| Compound | Space group | Case | Theory | COOH adsorption energy (HSE06) [eV] | HSE06 adsorption energy difference (COOH minus HCOO) [eV] | HCOO adsorption energy (HSE06) [eV] |
|---|---|---|---|---|---|---|
| ReAu11Bi6Sb12Te6 | P-3 | (10-11) surface | the study of adsorption in HSE06 (starting from r2SCAN's structures) | -0.69 | 0.31 | -1.00 |
| CsCl-type LaZn | Pm-3m | (110) surface | the study of adsorption in HSE06 (starting from r2SCAN's structures) | -1.68 | 1.443 | -3.12 |